First-principles data

V3W5 in Im-3m, +1.5% biaxial strain in the (110) plane | PET-OMat-S (machine-learned potential) | volume per atom: 15.3 Å^3/atom
Ga4YCa3 in P4/mmm | DFT (r2SCAN) | volume per atom: 23.8 Å^3/atom
MnGd2N3 in Immm | DFT (r2SCAN) | volume per atom: 13.3 Å^3/atom
AsTe2 in C2/m | rev-vdW-DF2 | volume per atom: 29.0 Å^3/atom
ordered Si0.5Ge0.3Sn0.2 in Cm, +0.75% [001] uniaxial strain | DFT (r2SCAN) | volume per atom: 23.5 Å^3/atom
WTiC2 in P6_3/mmc | DFT (r2SCAN) | volume per atom: 10.2 Å^3/atom
SnGeSi4 in P3m1, at 8 GPa | GFN1-xTB (tight binding) | volume per atom: 21.9 Å^3/atom
hexagonal Ni3N, +1.2% isotropic strain within the (10-10) plane | PET-OMAD-S (machine-learned potential) | volume per atom: 9.6 Å^3/atom